Compound  Symmetry  Functional  Result
Mo1 Ni1 Si1  F$\bar{4}$3m, #216  PET-OMat-S (machine-learned potential)  volume of the unit cell 174.3 Å³; number of atoms in the cell 12; volume per atom 14.53 Å³
TmIrH2  P4/mmm  r2SCAN meta-GGA  volume of the unit cell 43.64 Å³; number of formula units Z 1; volume per atom 10.91 Å³
Ga4P3As  R3m  PET-OMAD-S (machine-learned potential)  volume of the unit cell (hexagonal axes) 497.4 Å³; number of atoms in the cell 24; volume per atom 20.73 Å³
Co5 Sb2 Y2  P4/mmm, #123  PET-OMat-S (machine-learned potential)  volume of the unit cell (Z = 1) 155.1 Å³
rock-salt GaP  -  MS2  volume of the unit cell 134.4 Å³; number of formula units Z 4
Sn2 V1 W1  C2/m, #12  r2SCAN meta-GGA  volume of the unit cell (96 atoms) 2015 Å³
β-Li$_2$BeSiO$_4$  -  r2SCAN meta-GGA  volume of the unit cell 141.0 Å³; number of atoms in the cell 16; volume per atom 8.810 Å³
Bi1 Cl1 Hg2  R3m, #160  GGA-PBE  volume of the unit cell (hexagonal axes, Z = 3) 460.3 Å³
Ag2 Mg1 S4 Si1  Pmn2$_1$, #31  r²SCAN+D4  volume of the unit cell (16 atoms) 341.6 Å³
Al1 Cu1  R$\bar{3}$m, #166  PET-OMAD-S (machine-learned potential)  volume of the unit cell (hexagonal axes, Z = 3) 79.50 Å³
t-Te  -  PBE+D3(BJ)  volume of the unit cell (3 atoms) 95.21 Å³
Ir1 Pd1 Sc2  Cmmm, #65  TM  volume of the unit cell (8 atoms) 136.7 Å³
Ge1 Ni6 Y12  Im$\bar{3}$, #204  r2SCAN meta-GGA  volume of the unit cell (38 atoms) 903.6 Å³; volume per atom 23.78 Å³
Ag2 Cl6 Pb1 Sn1  R3, #146  r²SCAN+SOC  volume of the unit cell (hexagonal axes) 843.1 Å³; number of atoms in the cell 30
F3 Mn3 O3 V1  R3, #146  r²SCAN+rVV10  volume of the unit cell (hexagonal axes, 30 atoms) 349.5 Å³
Fe4Cr2O9  Cm  r²SCAN+U  volume of the unit cell (Z = 2) 313.5 Å³
L12 PdCu3  Pm-3m  GGA-PBEsol  volume of the unit cell 48.90 Å³; number of formula units Z 1
H4 Ti3 Zr1  Fm$\bar{3}$m, #225  r2SCAN meta-GGA  volume of the unit cell 686.7 Å³; number of atoms in the cell 64
Cu4 Si4 Y3  Immm, #71  r2SCAN meta-GGA  volume of the unit cell (Z = 2) 379.7 Å³
Fe2 O4 Sr1  Ama2, #40  r2SCAN meta-GGA  volume of the unit cell (Z = 4) 420.8 Å³; volume per atom 15.03 Å³
Hf5CN4  I4/mmm  PET-OMAD-S (machine-learned potential)  volume of the unit cell (Z = 2) 230.7 Å³
Bi2 Mo1 O6  Pca2$_1$, #29  r²SCAN+rVV10  volume of the unit cell (36 atoms) 484.6 Å³; volume per atom 13.46 Å³
F1 Fe1 H2 O2  P1, #1  r2SCAN meta-GGA  volume of the unit cell 106.4 Å³; number of formula units Z 2
Ni2ZrAl  P63/mmc  r2SCAN meta-GGA  volume of the unit cell (Z = 2) 115.8 Å³